DFT results

SrOs2O8 (C2/m) by r2SCAN+rVV10 => computed energy gap E_g in the insulating spin channel 3.43 eV
EuPt2(SO4)4 (C2/m) by r2SCAN => computed energy gap E_g in the insulating spin channel 3.27 eV
CuMnSe2 (P-42m) by r2SCAN => computed energy gap E_g in the insulating spin channel 1.85 eV
K2Np2TiS6 (C2/m) by r2SCAN+rVV10 => computed energy gap E_g in the insulating spin channel 2.46 eV
Rb4LiCe3S8 (R-3m) by r2SCAN+rVV10 => computed energy gap E_g in the insulating spin channel 1.78 eV
CuZnF6 (R-3) by r2SCAN => computed energy gap E_g in the insulating spin channel 1.62 eV